Computed values

With r2SCAN+U, we obtain for monoclinic F8 Mo1 V2 [C2/m] a relative change in magnetic moment per unit volumetric strain, (dM/M)/(dV/V) of 0.09 and an incompressibility K of 78.5 GPa.